| compound | space group | method | remark | bulk/shear modulus ratio | speed of sound (longitudinal) [km s⁻¹] | transverse wave speed cT [km s⁻¹] | average sound speed v_avg [km s⁻¹] | TD [K] | minimal lattice thermal conductivity (k_min) [W/m·K] |
|---|---|---|---|---|---|---|---|---|---|
| Ti2TaFe3 | P4/mmm | r2SCAN | metallic, and in good metals electrons carry most of the heat | 1.89 | 5.54 | 3.08 | 3.43 | 429 | 1.1 |
| HfPtSn | #216 | r2SCAN | - | 2.09 | 4.43 | 2.40 | 2.67 | 287 | 0.67 |
| Ca2ScPt3Ge4 | P-4m2 | r2SCAN | metallic, and in good metals electrons carry most of the heat | 3.55 | 4.11 | 1.86 | 2.09 | 231 | 0.60 |
| HfPd₄Au₃ | #123 | r2SCAN | metallic, and in good metals electrons carry most of the heat | 2.91 | 4.09 | 1.98 | 2.23 | 262 | 0.70 |